1. a-SiO₂/largely crystalline HfO₂ with an oxide layer holding 10.9×10¹⁴ Dy cations per cm²: r²SCAN with HSE06's opening (remark: a learned potential made the glass; this method failed its lab check; 4f levels left out) calculated slab band gap 4.933 eV